Sc₂Mn₃Cu₉Sb₇ [P-6]; PBEsol+DMFT at 600 K with a fixed double counting, paramagnetic; DMFT-calculated electronic gap of the paramagnet 0.0 eV; largest DMFT instantaneous local moment m_inst along the spin quantisation axis 3.84 μ_B; largest long-lived local moment along one axis in paramagnetic DMFT 3.75 μ_B
Mn₂Ni₃Ga [P-3m1], double counting: fixed, bands: r2scan, kelvin: 600; r²SCAN+DMFT at 600 K with a fixed double counting, paramagnetic; DMFT-calculated electronic gap of the paramagnet 0.0 eV; largest long-lived local moment along one axis in paramagnetic DMFT 3.52 μ_B; largest DMFT instantaneous local moment m_inst along the spin quantisation axis 3.69 μ_B
Ba₂RuNbO₆ [I4₁/amd], double counting: following, bands: pbesol, kelvin: 600; PBEsol+DMFT at 600 K, paramagnetic; DMFT-calculated electronic gap of the paramagnet 0.0 eV; DMFT mass renormalization 1.93; linear specific-heat coefficient γ (DMFT, per f.u.) 16.0 mJ/(mol K²); largest long-lived local moment along one axis in paramagnetic DMFT 0.58 μ_B; largest DMFT instantaneous local moment m_inst along the spin quantisation axis 1.39 μ_B
Ti₆Sn₂N [P-3m1]; PBEsol+DMFT at 600 K with a fixed double counting, paramagnetic; DMFT-calculated electronic gap of the paramagnet 0.0 eV; DMFT mass renormalization 1.30; linear specific-heat coefficient γ (DMFT, per f.u.) 26.6 mJ/(mol K²); largest DMFT instantaneous local moment m_inst along the spin quantisation axis 1.65 μ_B; largest long-lived local moment along one axis in paramagnetic DMFT 0.26 μ_B
La₃NiZn₃ [Imm2]; PBEsol+DMFT at 600 K with a fixed double counting, paramagnetic; DMFT-calculated electronic gap of the paramagnet 0.0 eV; DMFT mass renormalization 1.00; linear specific-heat coefficient γ (DMFT, per f.u.) 14.4 mJ/(mol K²); largest DMFT instantaneous local moment m_inst along the spin quantisation axis 0.99 μ_B; largest long-lived local moment along one axis in paramagnetic DMFT 0.00 μ_B
Sc₄CoNi₂ [R-3m], double counting: fixed, kelvin: 600; r²SCAN+DMFT at 600 K with a fixed double counting, paramagnetic; DMFT-calculated electronic gap of the paramagnet 0.0 eV; DMFT mass renormalization 1.08; linear specific-heat coefficient γ (DMFT, per f.u.) 8.1 mJ/(mol K²); largest long-lived local moment along one axis in paramagnetic DMFT 0.05 μ_B; largest DMFT instantaneous local moment m_inst along the spin quantisation axis 1.37 μ_B
Ca3Co13C2 [P6/mmm], double counting: fixed, bands: r2scan, kelvin: 600; r²SCAN+DMFT at 600 K with a fixed double counting, paramagnetic; DMFT-calculated electronic gap of the paramagnet 0.0 eV; largest long-lived local moment along one axis in paramagnetic DMFT 0.90 μ_B; largest DMFT instantaneous local moment m_inst along the spin quantisation axis 1.58 μ_B
Co₆AlSi [P4/mmm]; PBEsol+DMFT at 600 K with a fixed double counting, paramagnetic; DMFT-calculated electronic gap of the paramagnet 0.0 eV; DMFT mass renormalization 4.42; linear specific-heat coefficient γ (DMFT, per f.u.) 194.6 mJ/(mol K²); largest DMFT instantaneous local moment m_inst along the spin quantisation axis 1.84 μ_B; largest long-lived local moment along one axis in paramagnetic DMFT 1.55 μ_B